Crystal  Space group  Theory  Remark  Result  expt.
trigonal U2O2Se  P-3m1, no. 164  DFT (r2SCAN)  -  energy above hull 0.0 meV/atom; cohesive energy 6.71 eV/atom; states at Fermi level 0.04 per eV per atom; unenhanced Sommerfeld coefficient 0.45 mJ/(mol K²); density 10.35 g/cm³; formation energy with spin-orbit coupling -2.863 eV/atom  -
Cu9In4 with Pt on 4 of 36 Cu sites and Al on 6 of 16 In sites  -  DFT (r2SCAN)  -  volume change on forming from the elements -7.21 %; heat of formation -0.203 eV/atom; energy above competing phases 0.035 eV/atom  -
BaCuN  C2/c  r²SCAN, quasi-harmonic to first order, at constant pressure, with the electrons' part, if any  -  heat capacity at constant pressure at 300 K by r2SCAN 66.9 J/(mol K)  -
monoclinic CoNiCu3  Cm, no. 8  PBEsol+DMFT  -  electronic heat capacity coefficient γ 37.225 mJ/(mol K²)  -
SrLa5Mg6  Immm  DFT (r2SCAN)  -  energy above hull 21 meV/atom; cohesive energy 2.74 eV/atom; states at Fermi level 0.94 per eV per atom; unenhanced Sommerfeld coefficient 26.5 mJ/(mol K²); density 3.97 g/cm³  -
AuPO4  C2/c  DFT (r2SCAN)  -  isochoric heat capacity (50 K) 19.2 J/(mol K); isochoric heat capacity (100 K) 40.8 J/(mol K); isochoric heat capacity (200 K) 75.0 J/(mol K); isochoric heat capacity (298 K) 97.2 J/(mol K); isochoric heat capacity (600 K) 129.6 J/(mol K); isochoric heat capacity (1000 K) 141.6 J/(mol K)  -
orthorhombic KBeP3O9  P2_12_12_1, no. 19  DFT (r2SCAN)  -  isochoric heat capacity (50 K) 42 J/(mol K); isochoric heat capacity (100 K) 91 J/(mol K); isochoric heat capacity (200 K) 164 J/(mol K); isochoric heat capacity (298 K) 214 J/(mol K); isochoric heat capacity (600 K) 293 J/(mol K); isochoric heat capacity (1000 K) 325 J/(mol K)  -
nickel-magnesium-silicon metallic glass (61 at.% Ni, 16 at.% Mg and 23 at.% Si)  -  DFT (r2SCAN)  a learned potential made the glass  vibrational entropy at 300 K 3.27 k_B per atom; zero-point energy 42.4 meV/atom  -
tetragonal CaYMg  I4mm, no. 107  DFT (r2SCAN)  -  energy above hull 75 meV/atom; cohesive energy 2.64 eV/atom; states at Fermi level 1.03 per eV per atom; unenhanced Sommerfeld coefficient 7.29 mJ/(mol K²); density 2.63 g/cm³  -
Ba8RhAgAu2  P2/m  DFT (r2SCAN)  -  energy above hull 12 meV/atom; cohesive energy 3.01 eV/atom; states at Fermi level 0.63 per eV per atom; unenhanced Sommerfeld coefficient 17.8 mJ/(mol K²); density 4.95 g/cm³; formation energy with spin-orbit coupling -0.388 eV/atom  -
orthorhombic GeNb2O7  Pnma, no. 62  PET-MAD, harmonic, on a structure that the potential relaxed and DFT didn't  -  ratio of the lowest phonon gap's upper edge to its lower (1 if there is no gap) by a learned potential 1.02; zero-point energy by a learned potential 71.7 meV per atom; vibrational entropy at 298 K by a learned potential 186 J/(mol K)  -
beta-WB  Cmcm, no. 63  DFT (r2SCAN)  -  lowest optical phonon at the zone centre (negative if imaginary) 158.6 cm⁻¹; mean linear thermal expansion coefficient at 300 K 5.534 10⁻⁶/K; mean Grüneisen parameter at 300 K 1.961; heat capacity at constant pressure at 300 K 38.42 J/(mol K); entropy at 298.15 K 41.40 J/(mol K)  WB (I41/amd): linear thermal expansion coefficient = 6.9 10⁻⁶/K (ceramic), heat capacity = 33.52 J/(mol K) (298.16 K); WB (tetragonal, I41/amd): standard entropy = 33.1 J/(mol K) (298 K)
triclinic CaBi2F12  P-1, no. 2  r²SCAN+rVV10  -  vibrational entropy (50 K) 66 J/(mol K); vibrational entropy (100 K) 159 J/(mol K); vibrational entropy (200 K) 315 J/(mol K); vibrational entropy (298 K) 434 J/(mol K); vibrational entropy (600 K) 670 J/(mol K); vibrational entropy (1000 K) 856 J/(mol K)  -
a-SiC:H (29 at.% Si, 42 at.% C and 29 at.% H, density 2.034 g/cm³)  -  r²SCAN+rVV10  a learned potential made the glass  vibrational entropy at 300 K 1.011 k_B per atom; zero-point energy 160 meV/atom  -
tetragonal Mg3CrRh4  P4/mmm, no. 123  DFT (r2SCAN)  -  energy above hull 19 meV/atom; cohesive energy 4.20 eV/atom; states at Fermi level 0.48 per eV per atom; unenhanced Sommerfeld coefficient 9.12 mJ/(mol K²); density 7.72 g/cm³  -
tetragonal CuIn3As2Se2  P-4m2, no. 115  PET-OMAD-S (machine-learned potential)  -  lowest optical phonon at the zone centre (negative if imaginary) 40.40 cm⁻¹; mean linear thermal expansion coefficient at 300 K 6.447 10⁻⁶/K; mean Grüneisen parameter at 300 K 0.712; heat capacity at constant pressure at 300 K 191.76 J/(mol K); entropy at 298.15 K 319.44 J/(mol K)  -